Calculated properties

| formula | space group | theory | result |
|---|---|---|---|
| cubic BiZn₄Mg | F4̄3m | DFT-r2SCAN | electrons per atom (filled shells, Zn 3d) 10; band centre from the Fermi level (filled shells, Zn 3d) -7.93 eV; electrons per atom (filled shells, Bi 6s) 2.0; band centre from the Fermi level (filled shells, Bi 6s) -11.57 eV; electrons per atom (filled shells, Bi 6p) 4.1; band centre from the Fermi level (filled shells, Bi 6p) -4.04 eV |
| tetragonal CH₁₀BN₃ | I4₁/amd | r²SCAN+rVV10 | electrons per atom (filled shells, N 2p) 4.2; band centre from the valence band top (filled shells, N 2p) -5.00 eV |
| BaCuAl6 | P4/mmm | DFT-r2SCAN | electrons per atom (filled shells, Ba 5p) 5.9; band centre from the Fermi level (filled shells, Ba 5p) -13.37 eV; electrons per atom (filled shells, Cu 3d) 9.7; band centre from the Fermi level (filled shells, Cu 3d) -3.98 eV; electrons per atom (filled shells, Al 3p) 2.3; band centre from the Fermi level (filled shells, Al 3p) -3.11 eV |
| monoclinic Al₂Au₈Mg | C2/m | DFT-r2SCAN | electrons per atom (filled shells, Au 5d) 9.7; band centre from the Fermi level (filled shells, Au 5d) -5.11 eV; electrons per atom (filled shells, Al 3p) 2.5; band centre from the Fermi level (filled shells, Al 3p) -4.69 eV |
| orthorhombic Fe₂VB₄ | Immm | DFT-r2SCAN | electrons per atom (filled shells, V 3d) 3.9; band centre from the Fermi level (filled shells, V 3d) -3.24 eV; electrons per atom (filled shells, Fe 3d) 6.7; band centre from the Fermi level (filled shells, Fe 3d) -3.13 eV; electrons per atom (filled shells, B 2p) 2.7; band centre from the Fermi level (filled shells, B 2p) -5.88 eV |
| YMg3Pt | P21/m | DFT-r2SCAN | electrons per atom (filled shells, Y 4d) 2.4; band centre from the Fermi level (filled shells, Y 4d) -2.22 eV; electrons per atom (filled shells, Pt 5d) 9.2; band centre from the Fermi level (filled shells, Pt 5d) -3.57 eV |
| orthorhombic ZrHfGe₂ | Pmc2₁ | DFT-r2SCAN | electrons per atom (filled shells, Ge 4p) 2.9; band centre from the Fermi level (filled shells, Ge 4p) -3.79 eV |
| tetragonal Ga₂Ni₅Sb | I4/mmm | DFT-r2SCAN | electrons per atom (filled shells, Ni 3d) 8.9; band centre from the Fermi level (filled shells, Ni 3d) -2.05 eV; electrons per atom (filled shells, Ga 4s) 1.1; band centre from the Fermi level (filled shells, Ga 4s) -7.95 eV; electrons per atom (filled shells, Ga 4p) 2.5; band centre from the Fermi level (filled shells, Ga 4p) -4.81 eV |
| (H3O)In(HPO3)2 | P63mc | r²SCAN+rVV10 | electrons per atom (filled shells, In 5s) 0.5; band centre from the valence band top (filled shells, In 5s) -6.93 eV; electrons per atom (filled shells, In 5p) 0.8; band centre from the valence band top (filled shells, In 5p) -4.89 eV; electrons per atom (filled shells, H 1s) 0.6; band centre from the valence band top (filled shells, H 1s) -6.08 eV |
| tetragonal PbRb₂Cl₂F₄ | I4/mmm | r²SCAN+rVV10 | electrons per atom (filled shells, Rb 4p) 6.0; band centre from the valence band top (filled shells, Rb 4p) -7.06 eV; electrons per atom (filled shells, Pb 6s) 1.0; band centre from the valence band top (filled shells, Pb 6s) -6.08 eV; electrons per atom (filled shells, Pb 6p) 0.8; band centre from the valence band top (filled shells, Pb 6p) -2.59 eV |
| TbRh4B4 | P42/nmc | DFT-r2SCAN | electrons per atom (filled shells, Tb 5d) 2.0; band centre from the Fermi level (filled shells, Tb 5d) -3.60 eV; electrons per atom (filled shells, Rh 4d) 8.1; band centre from the Fermi level (filled shells, Rh 4d) -3.57 eV; electrons per atom (filled shells, B 2p) 2.4; band centre from the Fermi level (filled shells, B 2p) -4.74 eV |
| Ni | - | DFT-r2SCAN | electrons per atom (filled shells, Ni 3d) 8.8; band centre from the Fermi level (filled shells, Ni 3d) -2.42 eV |
| rhombohedral Rh₂NiY₄ | R3̄m | DFT-r2SCAN | electrons per atom (filled shells, Y 4d) 2.0; band centre from the Fermi level (filled shells, Y 4d) -2.12 eV; electrons per atom (filled shells, Ni 3d) 8.9; band centre from the Fermi level (filled shells, Ni 3d) -1.76 eV; electrons per atom (filled shells, Rh 4d) 8.4; band centre from the Fermi level (filled shells, Rh 4d) -2.62 eV |
| hexagonal Os₃UB₂ | P6/mmm | DFT-r2SCAN | electrons per atom (filled shells, B 2p) 2.5; band centre from the Fermi level (filled shells, B 2p) -4.68 eV |
| GdThPd2 | Amm2 | DFT-r2SCAN | electrons per atom (filled shells, Th 5f) 0.5; band centre from the Fermi level (filled shells, Th 5f) -2.21 eV; electrons per atom (filled shells, Pd 4d) 9.1; band centre from the Fermi level (filled shells, Pd 4d) -3.71 eV |
| monoclinic C₁₂H₁₈CdN₂O₆ | C2/c | r²SCAN+rVV10 | electrons per atom (filled shells, N 2p) 3.3; band centre from the valence band top (filled shells, N 2p) -4.59 eV; electrons per atom (filled shells, H 1s) 0.7; band centre from the valence band top (filled shells, H 1s) -4.71 eV; electrons per atom (filled shells, Cd 4d) 10; band centre from the valence band top (filled shells, Cd 4d) -6.20 eV |
| orthorhombic Zn₄PdTi₃ | Pmmn | DFT-r2SCAN | electrons per atom (filled shells, Ti 3d) 3.1; band centre from the Fermi level (filled shells, Ti 3d) -1.31 eV; electrons per atom (filled shells, Pd 4d) 9.4; band centre from the Fermi level (filled shells, Pd 4d) -3.59 eV; electrons per atom (filled shells, Zn 3d) 9.9; band centre from the Fermi level (filled shells, Zn 3d) -7.50 eV |
| triclinic AlAg₂SbSe₄ | P1 | r²SCAN+rVV10 | electrons per atom (filled shells, Ag 4d) 9.8; band centre from the valence band top (filled shells, Ag 4d) -3.50 eV; electrons per atom (filled shells, Al 3p) 1.7; electrons per atom (filled shells, Sb 5s) 1.9; band centre from the valence band top (filled shells, Sb 5s) -8.71 eV; electrons per atom (filled shells, Sb 5p) 2.5 |
| tetragonal RuFeCaGe₂ | I4̄m2 | DFT-r2SCAN | electrons per atom (filled shells, Ge 4p) 3.2; band centre from the Fermi level (filled shells, Ge 4p) -3.41 eV |
| hexagonal VLaB₄ | P6/mmm | DFT-r2SCAN | electrons per atom (filled shells, La 5d) 2.2; band centre from the Fermi level (filled shells, La 5d) -2.98 eV; electrons per atom (filled shells, La 4f) 0.3; band centre from the Fermi level (filled shells, La 4f) -1.66 eV; electrons per atom (filled shells, V 3d) 3.8; band centre from the Fermi level (filled shells, V 3d) -3.04 eV |
| C2H10K4N2OPbSe4 | P-1 | r²SCAN+rVV10 | electrons per atom (filled shells, C 2p) 2.9; band centre from the valence band top (filled shells, C 2p) -5.85 eV; electrons per atom (filled shells, O 2p) 5.0; band centre from the valence band top (filled shells, O 2p) -4.80 eV; electrons per atom (filled shells, N 2p) 4.1; band centre from the valence band top (filled shells, N 2p) -5.03 eV |
| monoclinic Ni₃MgCa₄Si₈O₂₄ | C2 | r²SCAN+U | electrons per atom (filled shells, Ni 3d) 8.2; band centre from the valence band top (filled shells, Ni 3d) -1.97 eV; electrons per atom (filled shells, Si 3p) 0.9; band centre from the valence band top (filled shells, Si 3p) -4.86 eV; electrons per atom (filled shells, O 2p) 5.2; band centre from the valence band top (filled shells, O 2p) -3.08 eV |
| monoclinic CoZrHfAs | P2₁/m | DFT-r2SCAN | electrons per atom (filled shells, As 4s) 1.5; band centre from the Fermi level (filled shells, As 4s) -12.08 eV; electrons per atom (filled shells, As 4p) 3.8; band centre from the Fermi level (filled shells, As 4p) -4.19 eV |
| monoclinic C₉H₂₄Al₂N₂ | P2/c | r²SCAN+rVV10 | electrons per atom (filled shells, C 2p) 3.4; band centre from the valence band top (filled shells, C 2p) -3.30 eV |
| C15H15N3O5S | P-1 | r²SCAN+rVV10 | electrons per atom (filled shells, C 2p) 2.7; band centre from the valence band top (filled shells, C 2p) -4.80 eV; electrons per atom (filled shells, H 1s) 0.7; band centre from the valence band top (filled shells, H 1s) -6.03 eV; electrons per atom (filled shells, O 2p) 4.7; band centre from the valence band top (filled shells, O 2p) -3.40 eV |
| monoclinic C₁₄H₁₂N₂S₄ | P2₁/c | r²SCAN+rVV10 | electrons per atom (filled shells, S 3p) 3.8; band centre from the valence band top (filled shells, S 3p) -3.42 eV |
| tetragonal ZnRb₂Cl₂F₂ | I4/mmm | DFT-r2SCAN | electrons per atom (filled shells, Rb 4p) 6.0; band centre from the valence band top (filled shells, Rb 4p) -7.76 eV; electrons per atom (filled shells, Zn 3d) 10; band centre from the valence band top (filled shells, Zn 3d) -4.14 eV; electrons per atom (filled shells, Cl 3p) 5.7; band centre from the valence band top (filled shells, Cl 3p) -0.82 eV |
| CuMnTeSe | R3m | r²SCAN+rVV10 | electrons per atom (filled shells, Te 5p) 4.6; band centre from the Fermi level (filled shells, Te 5p) -2.71 eV; electrons per atom (filled shells, Se 4p) 5.0; band centre from the Fermi level (filled shells, Se 4p) -3.12 eV |
| monoclinic GeH₂At₂ | C2/m | r²SCAN+rVV10 | electrons per atom (filled shells, Ge 4s) 2.0; band centre from the valence band top (filled shells, Ge 4s) -6.80 eV; electrons per atom (filled shells, Ge 4p) 2.0; band centre from the valence band top (filled shells, Ge 4p) -3.09 eV; electrons per atom (filled shells, H 1s) 1.0; band centre from the valence band top (filled shells, H 1s) -5.40 eV |
| triclinic C₁₅H₁₃Cl₃EuN₃O | P1̄ | r²SCAN+rVV10 | electrons per atom (filled shells, Cl 3p) 5.5; band centre from the valence band top (filled shells, Cl 3p) -1.20 eV |
| ThPuBr6 | R-3 | r²SCAN+U | electrons per atom (filled shells, Th 6d) 2.0; electrons per atom (filled shells, Th 5f) 0.6; band centre from the valence band top (filled shells, Th 5f) -4.31 eV; electrons per atom (filled shells, Pu 6d) 1.3; electrons per atom (filled shells, Pu 5f) 5.9; band centre from the valence band top (filled shells, Pu 5f) -0.44 eV |
| monoclinic MoGaO₃ | C2/c | r²SCAN+U | electrons per atom (filled shells, O 2p) 5.0; band centre from the valence band top (filled shells, O 2p) -4.15 eV |